- KAgNpS3 (Cmcm), 237Np Mössbauer spectrum: r2SCAN Np isomer shift relative to NpAl2 2 mm/s
- monoclinic K2NpPuN4 (P2/m, no. 10), 237Np Mössbauer spectrum: r2SCAN Np isomer shift relative to NpAl2 -41 mm/s
- tetragonal NpI4Cl (I4/m, no. 87), 237Np Mössbauer spectrum: r2SCAN+rVV10 Np isomer shift relative to NpAl2 -8 mm/s
- rhombohedral Rb2NpTa3O12 (R-3m, no. 166), 237Np Mössbauer spectrum: r2SCAN Np isomer shift relative to NpAl2 -83 mm/s, neptunium nuclear quadrupole coupling e²Qq 8.38 mm/s, electric field gradient Vzz at Np 4.28 ×10²¹ V/m², asymmetry parameter of the electric field gradient at Np 0.00
- rhombohedral Rb2Np3ZrO12 (R-3m, no. 166), 237Np Mössbauer spectrum: r2SCAN Np isomer shift relative to NpAl2 -63 mm/s
- monoclinic Rb2PbNpBr8 (P2/m, no. 10), 237Np Mössbauer spectrum: r2SCAN Np isomer shift relative to NpAl2 -1 mm/s